compound	case	theory	electronic DOS in a window of about ±0.2 eV centered on the Fermi energy [states/eV per atom]	electron spin polarization in an energy window around E_F [%]	maximum spin magnetic moment on a single atom [Bohr magnetons]
CoNiGe	(10-10) film, about 11 Å thick (on the ordered crystal's own axes), with Pt for the outermost Co	DFT (PBEsol)	0.906	-9.65	0.487